Computed values

* Ga7P3As3Sb [No. 160]: r2SCANh volume of the unit cell (hexagonal axes, Z = 3) 937.9 Å³
* KNa2PO4 [No. 121]: DFT (r2SCAN) volume of the unit cell 221.3 Å³, number of atoms in the cell 16, volume per atom 13.83 Å³
* intermetallic CaPd3 [No. 221]: DFT (r2SCAN) volume of the unit cell 68.28 Å³, number of atoms in the cell 4, volume per atom 17.07 Å³
* AsPN2Cl4 [No. 8]: PBE+D3(BJ) volume of the unit cell 380.9 Å³, number of atoms in the cell 16
* Hf6ZrNbN8 [C2]: DFT (PBEsol) volume of the unit cell (32 atoms) 361.2 Å³, volume per atom 11.29 Å³
* Ce2AsO2 [No. 139]: DFT (r2SCAN) volume of the unit cell 185.7 Å³, number of atoms in the cell 10
* Zr15Ag2Hg2Sb [R-3c]: r2SCAN+rVV10 volume of the unit cell (hexagonal axes) 2563 Å³, number of atoms in the cell 120, volume per atom 21.36 Å³
* Pb2GeSSe5 [No. 156]: DFT (LDA) volume of the unit cell 205.1 Å³, number of atoms in the cell 9, volume per atom 22.79 Å³
* ordered CdBe2S2.5Se0.5 [No. 160]: DFT (r2SCAN) volume of the unit cell (hexagonal axes) 655.7 Å³, number of atoms in the cell 36
* CsHI2Cl2 [No. 8]: vdW-DF-cx volume of the unit cell 404.0 Å³, number of atoms in the cell 12, volume per atom 33.67 Å³
* SnSb2Te3 [No. 164]: DFT (r2SCAN) volume of the unit cell 187.1 Å³, number of formula units Z 1, volume per atom 31.18 Å³
* W2CoNi [C2/m]: MACE-MPA-0 (machine-learned potential) volume of the unit cell (Z = 2) 109.0 Å³